First-principles data

Cu2CdSiSe2S2 in C2, Mg on Cu's site, in the growth that favours it most by r2SCAN with HSE06 band edges => formation energy with Fermi level at valence band top (charge +1) -0.12 eV, formation energy with Fermi level at valence band top (charge 0) 1.73 eV, formation energy with Fermi level at valence band top (charge -1) 4.35 eV
Au1 Rh2 Ru1 in No. 123 by r2SCAN meta-GGA => bulk modulus 243 GPa
Ir7 Ni1 Rh4 in No. 2 by r2SCAN meta-GGA => net magnetic moment 0.2 μB/atom
Ga1 Nb2 Sb3 in No. 115 by r2SCAN meta-GGA (remark: metallic, and in good metals electrons carry most of the heat) => bulk over shear modulus 1.45, longitudinal sound speed 5.28 km/s, transverse sound speed 3.16 km/s, mean sound speed 3.50 km/s, Debye temperature 381 K, minimum lattice thermal conductivity 0.86 W/(m K)
Ca1 La2 Mg2 in No. 63 by r2SCAN meta-GGA => field gradient Vzz (Ca) 1.28 ×10²¹ V/m², field gradient's asymmetry (Ca) 0.70, quadrupole coupling size (Ca) 1.26 MHz, highest NQR line (Ca) 0.256 MHz
Y$_{2}$O$_{2}$Se (yttrium oxyselenide) in No. 164 by r2SCAN meta-GGA => isochoric specific heat at 298 K 0.370 J/(g K)
Pt7 Zn1 in No. 225 by r2SCAN meta-GGA => volume 15 Å³/atom
YInO$_{3}$ (yttrium indium oxide) in No. 185 by r2SCAN meta-GGA => mean linear thermal expansion at 300 K 6.8 ppm/K, mean linear thermal expansion from 300 to 1000 K 8.0 ppm/K, fully quasi harmonic thermal expansion at 300 K 6.9 ppm/K, mean Gruneisen parameter at 300 K 1.32, thermal pressure at 300 K 3.1 MPa/K, zero point swelling 0.65 % of volume
Ho1 Na1 O2 in No. 166 by r2SCAN50 => computed band gap 9.0 eV
VWO2 in R-3m by HSE06 hybrid DFT => volume 10 Å³/atom
HgGa4Sb4Te in Cm by HSE06 hybrid DFT => net magnetic moment 0.0 μB/atom
RhIr2Zn5 in I4/mmm by r2SCAN meta-GGA => interband ε2 (3 eV) 10, interband ε2 (5 eV) 10